First-principles data

| crystal | symmetry | method | width of hyperbolic range [eV] | mean interband ε2 from 800 to 2500 nm |
|---|---|---|---|---|
| orthorhombic Ca2Zn3Ge | Fmmm, no. 69 | DFT (r2SCAN) | 0.00 | 34 |
| La2Pd3AgGe4 | P-4m2 | DFT (r2SCAN) | 0.00 | 28 |
| orthorhombic Y6Rh5Ir | Cmmm, no. 65 | DFT (r2SCAN) | 0.00 | 36 |
| tetragonal CuAgZn4 | P4/mmm, no. 123 | DFT (r2SCAN) | 0.00 | 15 |
| monoclinic La2Ru2Al3 | C2/m, no. 12 | DFT (r2SCAN) | 0.00 | 39 |
| BaMgPd2Zn2 | P-3m1 | DFT (r2SCAN) | 0.00 | 29 |
| rhombohedral Sc4Pt3Ag | R-3m, no. 166 | DFT (r2SCAN) | 0.00 | 28 |
| TiTaMo | Cmcm | DFT (r2SCAN) | 0.00 | 48 |
| hexagonal LaCo3Ge2 | P63/mmc, no. 194 | DFT (r2SCAN) | 0.00 | 39 |
| Zr4SiC2S | P-6m2 | DFT (r2SCAN) | 0.00 | 30 |
| orthorhombic LaIr2Al3 | Cmcm, no. 63 | DFT (r2SCAN) | 0.00 | 38 |
| hexagonal SmPdCd | P-62m, no. 189 | DFT (r2SCAN) | 0.00 | 40 |
| orthorhombic SrAuIn | Pnma, no. 62 | DFT (r2SCAN) | 0.00 | 36 |
| tetragonal BaAu4In2 | I4/mmm, no. 139 | DFT (r2SCAN) | 0.00 | 51 |
| ThCr2Si2-type PrNi2As2 | I4/mmm | DFT (r2SCAN) | 0.00 | 31 |
| orthorhombic BaPd3In2 | Cmcm, no. 63 | DFT (r2SCAN) | 0.00 | 37 |
| tetragonal LaNiGe3 | I4mm, no. 107 | DFT (r2SCAN) | 0.00 | 35 |
| rhombohedral Mg6RhGa12 | R-3, no. 148 | DFT (r2SCAN) | 0.00 | 93 |
| rhombohedral YHfPd2 | R-3m, no. 166 | DFT (r2SCAN) | 0.00 | 33 |
| rhombohedral BiNi2Te3 | R-3m, no. 166 | r2SCAN+rVV10 | 0.00 | 35 |
| hexagonal Nd2Ni12P7 | P-6, no. 174 | DFT (r2SCAN) | 0.00 | 43 |
| tetragonal Sr2PdZn7 | P-4m2, no. 115 | DFT (r2SCAN) | 0.00 | 42 |
| monoclinic Au2Zn5 | C2/c, no. 15 | DFT (r2SCAN) | 0.00 | 53 |
| Cu3Ag | I4/mmm | DFT (r2SCAN) | 0.00 | 1.2 |